{"formula": "Ca5MgZn2", "sg": "I4/mcm, No. 140", "case": "(1 0 1) face, outermost layer Ca, subsurface Ca and Zn and, on the other side, outermost layer Ca, subsurface Zn", "xc": "r²SCAN", "mean surface energy γ [J/m2]": 0.69, "azimuthally averaged mean surface stress (tensile > 0) [N/m]": 0.2}
{"formula": "Ti2NbP", "sg": "Cmcm", "xc": "r²SCAN", "titanium 3d density of states at the Fermi energy per eV per titanium atom": 0.85, "niobium 4d density of states at the Fermi energy per eV per niobium atom": 0.53, "phosphorus 3p density of states at the Fermi energy per eV per phosphorus atom": 0.039}
{"formula": "C13H22O", "sg": "P-1, No. 2", "xc": "r2SCAN+rVV10 shifted to the HSE06 gap", "threshold energy for direct absorption of 1 per micrometer [eV]": 6.17, "calculated absorption onset relative to the band gap [eV]": 0.01, "threshold energy for direct absorption of 10 per micrometer [eV]": 6.55, "direct absorption coefficient at 589 nm [per μm]": 0.00, "ideal PCE at 0.5 μm absorber thickness (direct transitions only) [%]": 0.0}
{"formula": "Sr5Nb5O17", "sg": "Pnnm", "xc": "r²SCAN", "number of 4d electrons per niobium atom in filled states": 2.6, "centre of gravity of the occupied Nb 4d states with respect to the Fermi energy [eV]": -6.65, "number of 2p electrons per oxygen atom in filled states": 5.0, "centre of gravity of the occupied O 2p states with respect to the Fermi energy [eV]": -5.40}
{"formula": "NaBeSb", "sg": "P6_3/mmc, No. 194", "xc": "r²SCAN", "K/G": 1.36, "longitudinal speed of sound [km/s]": 4.46, "v_t [km/s]": 2.72, "average sound speed v_avg [km/s]": 3.00, "Debye temp. [K]": 313, "minimum phonon thermal conductivity [W/(m·K)]": 0.68}
{"formula": "Ba3Nb2O2(PO4)4", "sg": "P-1, No. 2", "case": "(0 0 1) face, outermost layer O, subsurface BaO", "xc": "r²SCAN", "outward shift δz of outer O atoms with respect to mid-slab [Å]": -0.01}
{"formula": "La5Ag4Zn", "sg": "P4/mmm, No. 123", "xc": "PET-OMAD-S (machine-learned potential)", "remark": "doubtful: it relaxed to a cell whose proportions differ from the given one's by over 8%", "volume [Å³ per atom]": 26.2}
{"formula": "Pd3Ag2Ga", "sg": "Cmmm, No. 65", "xc": "r²SCAN", "imaginary part of the dielectric constant due to interband transitions at 0.5 eV": 53, "imaginary part of the dielectric constant due to interband transitions at 0.75 eV": 34, "imaginary part of the dielectric constant due to interband transitions at 1 eV": 24, "imaginary part of the dielectric constant due to interband transitions at 1.25 eV": 23, "imaginary part of the dielectric constant due to interband transitions at 1.5 eV": 19, "imaginary part of the dielectric constant due to interband transitions at 2 eV": 13}
{"formula": "Sc5Sn2Si2", "sg": "Cmce, No. 64", "xc": "r²SCAN", "zz component of the Sn electric-field-gradient tensor in its principal axis system [×10²¹ V/m²]": 15.4, "Sn-site field-gradient asymmetry parameter": 0.38, "zz component of the Si electric-field-gradient tensor in its principal axis system [×10²¹ V/m²]": 2.62, "Si-site field-gradient asymmetry parameter": 0.31}
{"formula": "AgZnF5", "sg": "P-1", "xc": "HSE", "calculated band gap [eV]": 1.43}
{"formula": "melt-quenched amorphous hafnium lanthanum zirconium oxide (Hf0.53La0.38Zr0.09O1.81)", "xc": "r2SCAN+rVV10", "remark": "a learned potential made the glass", "constant-volume specific heat (harmonic approximation, 100 K) [kJ/(kg K)]": 0.137, "constant-volume specific heat (harmonic approximation, 150 K) [kJ/(kg K)]": 0.198, "constant-volume specific heat (harmonic approximation, 200 K) [kJ/(kg K)]": 0.244, "constant-volume specific heat (harmonic approximation, 250 K) [kJ/(kg K)]": 0.277, "constant-volume specific heat (harmonic approximation, 300 K) [kJ/(kg K)]": 0.301, "constant-volume specific heat (harmonic approximation, 400 K) [kJ/(kg K)]": 0.330}
{"formula": "C15H10CsNO4", "sg": "P2_1, No. 4", "xc": "r2SCAN+rVV10", "magnitude of the N quadrupole coupling constant [MHz]": 3.31, "highest N NQR frequency [MHz]": 2.52}
{"formula": "Ba2Zn2Sb2O", "sg": "P63/mmc", "xc": "r2SCAN + spin-orbit coupling", "remark": "The undoped crystal's own electrons and holes change the coefficient by 10 μV/K or more up to 10¹⁹ per cm³ at 900 K, and the second set's often at heavier doping and lower temperature too. Those values hang on the gap, and on giving electrons and holes the same relaxation time. r2SCAN usually makes a gap too narrow. HSE06 gives these bands a gap of 0.85 eV", "intrinsic Seebeck coefficient at 600 K [uV/K]": -62, "intrinsic Seebeck coefficient at 900 K [uV/K]": -104}
{"formula": "Ti2MoSn", "sg": "Cmcm", "xc": "GGA-PBEsol", "remark": "doubtful", "room-temperature resistivity [μΩ-cm]": 46.1}
{"formula": "Al3BN2P2", "sg": "P3m1, No. 156", "case": "neutral O at an interstitial site (O_i), 32-atom supercell, elemental reference states", "xc": "LDA", "remark": "doubtful: it includes the strain energy of another functional's geometry", "formation energy E_f [eV]": -3.04}
{"formula": "BaCuPu2N4", "sg": "Cmcm, No. 63", "xc": "r²SCAN", "unsigned on-site spin magnetic moment (Cu, w/ SOC) [μ_B]": 0.18, "unsigned on-site spin magnetic moment (Pu, w/ SOC) [μ_B]": 3.27, "unsigned on-site spin magnetic moment (N, w/ SOC) [μ_B]": 0.21, "total spin magnetization with SOC [μB per formula unit]": 6.70}